{"formula": "Sc5ZrGa6", "sg": "Cmmm", "xc": "r2SCAN meta-GGA", "plasma frequency [eV]": 3.42, "rms Fermi velocity [×10⁵ m/s]": 3.98, "resistivity times mean free path [×10⁻¹⁶ Ω m²]": 21.3, "lowest plasma frequency [eV]": 3.28, "highest plasma frequency [eV]": 3.69, "resistivity times mean free path along best axis [×10⁻¹⁶ Ω m²]": 18.5}
{"formula": "orthorhombic La₃ZnO", "sg": "Imma, orthorhombic", "xc": "r²SCAN+rVV10", "plasma frequency [eV]": 2.96, "rms Fermi velocity [×10⁵ m/s]": 3.69, "resistivity times mean free path [×10⁻¹⁶ Ω m²]": 21.8, "lowest plasma frequency [eV]": 2.92, "highest plasma frequency [eV]": 3.00, "resistivity times mean free path along best axis [×10⁻¹⁶ Ω m²]": 21.3}
{"formula": "Ta4CuGe", "sg": "P4/mcc", "xc": "r2SCAN meta-GGA", "plasma frequency [eV]": 3.19, "rms Fermi velocity [×10⁵ m/s]": 2.80, "resistivity times mean free path [×10⁻¹⁶ Ω m²]": 14.5, "lowest plasma frequency [eV]": 2.55, "highest plasma frequency [eV]": 4.20, "resistivity times mean free path along best axis [×10⁻¹⁶ Ω m²]": 9.02}
{"formula": "tetragonal Pd₄Au₃Sn", "sg": "I4/mmm, tetragonal", "xc": "r2SCAN meta-GGA", "plasma frequency [eV]": 5.55, "rms Fermi velocity [×10⁵ m/s]": 7.33, "resistivity times mean free path [×10⁻¹⁶ Ω m²]": 12.6, "lowest plasma frequency [eV]": 5.28, "highest plasma frequency [eV]": 6.06, "resistivity times mean free path along best axis [×10⁻¹⁶ Ω m²]": 11.4}
{"formula": "monoclinic Ag₅Br₆", "sg": "C2/m, monoclinic", "xc": "r²SCAN+rVV10", "plasma frequency [eV]": 1.84, "rms Fermi velocity [×10⁵ m/s]": 3.00, "resistivity times mean free path [×10⁻¹⁶ Ω m²]": 48.4, "lowest plasma frequency [eV]": 0.61, "highest plasma frequency [eV]": 2.92, "resistivity times mean free path along best axis [×10⁻¹⁶ Ω m²]": 20.4}
{"formula": "orthorhombic Ca₂PtGe", "sg": "Amm2, orthorhombic", "xc": "r2SCAN meta-GGA", "plasma frequency [eV]": 3.65, "rms Fermi velocity [×10⁵ m/s]": 4.96, "resistivity times mean free path [×10⁻¹⁶ Ω m²]": 20.1, "lowest plasma frequency [eV]": 1.96, "highest plasma frequency [eV]": 5.48, "resistivity times mean free path along best axis [×10⁻¹⁶ Ω m²]": 9.78}
{"formula": "NiRh4ZnIn2", "sg": "P4/mmm", "xc": "r2SCAN meta-GGA", "plasma frequency [eV]": 4.25, "rms Fermi velocity [×10⁵ m/s]": 5.06, "resistivity times mean free path [×10⁻¹⁶ Ω m²]": 19.2, "lowest plasma frequency [eV]": 4.15, "highest plasma frequency [eV]": 4.30, "resistivity times mean free path along best axis [×10⁻¹⁶ Ω m²]": 18.3}
{"formula": "tetragonal Pd₇InS₂", "sg": "I4/mmm, tetragonal", "xc": "r2SCAN meta-GGA", "plasma frequency [eV]": 3.34, "rms Fermi velocity [×10⁵ m/s]": 3.39, "resistivity times mean free path [×10⁻¹⁶ Ω m²]": 16.1, "lowest plasma frequency [eV]": 3.02, "highest plasma frequency [eV]": 3.49, "resistivity times mean free path along best axis [×10⁻¹⁶ Ω m²]": 14.2}
{"formula": "SrPd4Au2", "sg": "I4/mmm", "xc": "r2SCAN meta-GGA", "plasma frequency [eV]": 3.70, "rms Fermi velocity [×10⁵ m/s]": 5.50, "resistivity times mean free path [×10⁻¹⁶ Ω m²]": 20.7, "lowest plasma frequency [eV]": 3.29, "highest plasma frequency [eV]": 4.41, "resistivity times mean free path along best axis [×10⁻¹⁶ Ω m²]": 14.7}
{"formula": "tetragonal MnPt₂Cu", "sg": "I4/mmm, tetragonal", "xc": "r2SCAN meta-GGA", "plasma frequency [eV]": 5.39, "rms Fermi velocity [×10⁵ m/s]": 6.52, "resistivity times mean free path [×10⁻¹⁶ Ω m²]": 11.5, "lowest plasma frequency [eV]": 5.05, "highest plasma frequency [eV]": 5.55, "resistivity times mean free path along best axis [×10⁻¹⁶ Ω m²]": 10.7}
{"formula": "FeSi-type TcSi", "xc": "r2SCAN meta-GGA", "plasma frequency [eV]": 3.22, "rms Fermi velocity [×10⁵ m/s]": 2.82, "resistivity times mean free path [×10⁻¹⁶ Ω m²]": 14.3}
{"formula": "tetragonal Hf₂Pt₉Au", "sg": "P4/mmm, tetragonal", "xc": "r2SCAN meta-GGA", "plasma frequency [eV]": 4.29, "rms Fermi velocity [×10⁵ m/s]": 4.19, "resistivity times mean free path [×10⁻¹⁶ Ω m²]": 12.6, "lowest plasma frequency [eV]": 3.34, "highest plasma frequency [eV]": 4.70, "resistivity times mean free path along best axis [×10⁻¹⁶ Ω m²]": 10.9}
{"formula": "tetragonal NiPt₂Cu", "sg": "P4/mmm, tetragonal", "xc": "r2SCAN meta-GGA", "plasma frequency [eV]": 6.26, "rms Fermi velocity [×10⁵ m/s]": 5.41, "resistivity times mean free path [×10⁻¹⁶ Ω m²]": 7.76, "lowest plasma frequency [eV]": 5.94, "highest plasma frequency [eV]": 6.41, "resistivity times mean free path along best axis [×10⁻¹⁶ Ω m²]": 7.46}
{"formula": "tetragonal La₂Rh₄ZnSn₃", "sg": "P-4m2, tetragonal", "xc": "r2SCAN meta-GGA", "plasma frequency [eV]": 3.54, "rms Fermi velocity [×10⁵ m/s]": 3.78, "resistivity times mean free path [×10⁻¹⁶ Ω m²]": 16.7, "lowest plasma frequency [eV]": 2.57, "highest plasma frequency [eV]": 3.94, "resistivity times mean free path along best axis [×10⁻¹⁶ Ω m²]": 13.3}
{"formula": "tetragonal YNiGa₅", "sg": "P4/mmm, tetragonal", "xc": "r2SCAN meta-GGA", "plasma frequency [eV]": 5.78, "rms Fermi velocity [×10⁵ m/s]": 7.79, "resistivity times mean free path [×10⁻¹⁶ Ω m²]": 12.1, "lowest plasma frequency [eV]": 4.46, "highest plasma frequency [eV]": 6.34, "resistivity times mean free path along best axis [×10⁻¹⁶ Ω m²]": 10.3}
{"formula": "orthorhombic Sc₂ZrPd₄Ge₄", "sg": "Immm, orthorhombic", "xc": "r2SCAN meta-GGA", "plasma frequency [eV]": 3.07, "rms Fermi velocity [×10⁵ m/s]": 3.15, "resistivity times mean free path [×10⁻¹⁶ Ω m²]": 18.5, "lowest plasma frequency [eV]": 2.52, "highest plasma frequency [eV]": 3.55, "resistivity times mean free path along best axis [×10⁻¹⁶ Ω m²]": 16.4}
{"formula": "rhombohedral Ca₈LaPt₆", "sg": "R-3, rhombohedral", "xc": "r2SCAN meta-GGA", "plasma frequency [eV]": 2.60, "rms Fermi velocity [×10⁵ m/s]": 4.42, "resistivity times mean free path [×10⁻¹⁶ Ω m²]": 32.9, "lowest plasma frequency [eV]": 2.50, "highest plasma frequency [eV]": 2.78, "resistivity times mean free path along best axis [×10⁻¹⁶ Ω m²]": 28.4}
{"formula": "tetragonal YMg₄Ga₂", "sg": "P4₂/mnm, tetragonal", "xc": "r2SCAN meta-GGA", "plasma frequency [eV]": 4.03, "rms Fermi velocity [×10⁵ m/s]": 5.62, "resistivity times mean free path [×10⁻¹⁶ Ω m²]": 18.2, "lowest plasma frequency [eV]": 3.98, "highest plasma frequency [eV]": 4.12, "resistivity times mean free path along best axis [×10⁻¹⁶ Ω m²]": 17.3}
{"formula": "Hf3Ni2Pd2As4", "sg": "Pm", "xc": "r2SCAN meta-GGA", "plasma frequency [eV]": 0.99, "rms Fermi velocity [×10⁵ m/s]": 2.92, "resistivity times mean free path [×10⁻¹⁶ Ω m²]": 154, "lowest plasma frequency [eV]": 0.78, "highest plasma frequency [eV]": 1.16, "resistivity times mean free path along best axis [×10⁻¹⁶ Ω m²]": 105}
{"formula": "Sr2Pd6AlAs", "sg": "R-3m", "xc": "r2SCAN meta-GGA", "plasma frequency [eV]": 0.82, "rms Fermi velocity [×10⁵ m/s]": 2.48, "resistivity times mean free path [×10⁻¹⁶ Ω m²]": 233, "lowest plasma frequency [eV]": 0.61, "highest plasma frequency [eV]": 0.90, "resistivity times mean free path along best axis [×10⁻¹⁶ Ω m²]": 196}
{"formula": "Pd3PtCu12", "sg": "P4/mmm", "xc": "r2SCAN meta-GGA", "plasma frequency [eV]": 6.71, "rms Fermi velocity [×10⁵ m/s]": 7.35, "resistivity times mean free path [×10⁻¹⁶ Ω m²]": 8.83, "lowest plasma frequency [eV]": 6.68, "highest plasma frequency [eV]": 6.76, "resistivity times mean free path along best axis [×10⁻¹⁶ Ω m²]": 8.64}
{"formula": "tetragonal Ba₂AuGa₃Sn₄", "sg": "P-4m2, tetragonal", "xc": "r2SCAN meta-GGA", "plasma frequency [eV]": 4.52, "rms Fermi velocity [×10⁵ m/s]": 8.32, "resistivity times mean free path [×10⁻¹⁶ Ω m²]": 22.7, "lowest plasma frequency [eV]": 1.54, "highest plasma frequency [eV]": 5.43, "resistivity times mean free path along best axis [×10⁻¹⁶ Ω m²]": 16.3}
{"formula": "tetragonal Pd₄Cu₄Zn", "sg": "I4/mmm, tetragonal", "xc": "r2SCAN meta-GGA", "plasma frequency [eV]": 6.39, "rms Fermi velocity [×10⁵ m/s]": 8.18, "resistivity times mean free path [×10⁻¹⁶ Ω m²]": 10.3, "lowest plasma frequency [eV]": 6.12, "highest plasma frequency [eV]": 6.53, "resistivity times mean free path along best axis [×10⁻¹⁶ Ω m²]": 10.1}
{"formula": "monoclinic Sn₃Se₃S", "sg": "P2₁/m, monoclinic", "xc": "r²SCAN+rVV10", "plasma frequency [eV]": 0.39, "rms Fermi velocity [×10⁵ m/s]": 2.61, "resistivity times mean free path [×10⁻¹⁶ Ω m²]": 915, "lowest plasma frequency [eV]": 0.27, "highest plasma frequency [eV]": 0.49, "resistivity times mean free path along best axis [×10⁻¹⁶ Ω m²]": 622}
{"formula": "Ba3Ag2In4", "sg": "C2/m", "xc": "r2SCAN meta-GGA", "plasma frequency [eV]": 2.38, "rms Fermi velocity [×10⁵ m/s]": 3.19, "resistivity times mean free path [×10⁻¹⁶ Ω m²]": 32.7, "lowest plasma frequency [eV]": 1.88, "highest plasma frequency [eV]": 2.81, "resistivity times mean free path along best axis [×10⁻¹⁶ Ω m²]": 24.9}
{"formula": "Nd2Zn5Sn", "sg": "Cmcm", "xc": "r2SCAN meta-GGA", "plasma frequency [eV]": 2.99, "rms Fermi velocity [×10⁵ m/s]": 4.19, "resistivity times mean free path [×10⁻¹⁶ Ω m²]": 26.0, "lowest plasma frequency [eV]": 1.87, "highest plasma frequency [eV]": 3.94, "resistivity times mean free path along best axis [×10⁻¹⁶ Ω m²]": 15.1}
{"formula": "La2Pt3In5", "sg": "Cmc21", "xc": "r2SCAN meta-GGA", "plasma frequency [eV]": 2.98, "rms Fermi velocity [×10⁵ m/s]": 3.70, "resistivity times mean free path [×10⁻¹⁶ Ω m²]": 22.6, "lowest plasma frequency [eV]": 1.97, "highest plasma frequency [eV]": 4.18, "resistivity times mean free path along best axis [×10⁻¹⁶ Ω m²]": 12.6}
{"formula": "Ti4GaGe7", "sg": "I-4m2", "xc": "r2SCAN meta-GGA", "plasma frequency [eV]": 2.41, "rms Fermi velocity [×10⁵ m/s]": 4.13, "resistivity times mean free path [×10⁻¹⁶ Ω m²]": 36.2, "lowest plasma frequency [eV]": 1.53, "highest plasma frequency [eV]": 2.74, "resistivity times mean free path along best axis [×10⁻¹⁶ Ω m²]": 28.0}
{"formula": "LaIr2Al3", "sg": "Cmcm", "xc": "r2SCAN meta-GGA", "plasma frequency [eV]": 3.93, "rms Fermi velocity [×10⁵ m/s]": 5.17, "resistivity times mean free path [×10⁻¹⁶ Ω m²]": 17.3, "lowest plasma frequency [eV]": 3.56, "highest plasma frequency [eV]": 4.12, "resistivity times mean free path along best axis [×10⁻¹⁶ Ω m²]": 14.8}
{"formula": "orthorhombic Sr₃Zn₂In₃", "sg": "Cmcm, orthorhombic", "xc": "r2SCAN meta-GGA", "plasma frequency [eV]": 3.02, "rms Fermi velocity [×10⁵ m/s]": 3.80, "resistivity times mean free path [×10⁻¹⁶ Ω m²]": 22.9, "lowest plasma frequency [eV]": 2.23, "highest plasma frequency [eV]": 3.94, "resistivity times mean free path along best axis [×10⁻¹⁶ Ω m²]": 13.4}
{"formula": "rhombohedral Mg₄MnTa₃N₈", "sg": "R-3m, rhombohedral", "xc": "r2SCAN meta-GGA", "plasma frequency [eV]": 3.48, "rms Fermi velocity [×10⁵ m/s]": 3.99, "resistivity times mean free path [×10⁻¹⁶ Ω m²]": 17.9, "lowest plasma frequency [eV]": 2.60, "highest plasma frequency [eV]": 3.85, "resistivity times mean free path along best axis [×10⁻¹⁶ Ω m²]": 14.9}
{"formula": "eta-carbide-type Zr₃Zn₃O", "xc": "r2SCAN meta-GGA", "plasma frequency [eV]": 1.59, "rms Fermi velocity [×10⁵ m/s]": 1.58, "resistivity times mean free path [×10⁻¹⁶ Ω m²]": 34.8, "spin polarisation of current [%]": 8}